Simulation summary

At the DFT (r2SCAN) level, BeCu2SiSe2S2 [Amm2, #38] (3 + 3 superlattice) shows a volume of 18.2 Å³ per atom.
According to SevenNet-l3i5 (machine-learned potential), ordered Na0.5Li0.5Se [P-6m2, #187] has a volume of 23.2 Å³ per atom.